DFT results

* orthorhombic Ba2Pt3Ge5(021) surface [Ibam, no. 72]: r2SCAN surface energy 0.77 J/m2
* orthorhombic CaCu3PdZn2 [Fmm2, no. 42], -0.8% biaxial strain parallel to (001): PBEsol energy relative to the unstrained cell 1.196 meV/atom, mean in-plane stress, positive in tension -1.553 GPa
* rhombohedral URuH6 [R-3m, no. 166]: r2SCAN nearest neighbours (Ru–H) 1.67 Å, nearest neighbours (U–H) 2.41 Å
* BAs(110) contacted by ErAs: r²SCAN with HSE06 band edges (remark: this method failed a lab check: a barrier's change between two contacts on one III–V crystal; this method failed a lab check: a barrier's change between two nitrides or other such compounds on Si or Ge; 4f levels left out) electron barrier 1.62 eV, hole barrier 0.14 eV